Calculated properties

Ge3AsO8 (space group Immm, #71) by r2SCAN => net magnetic moment 0.00 μB per atom
HgCdTeSe (space group I212121) by r2SCAN+rVV10 => net magnetic moment 0.00 μB per atom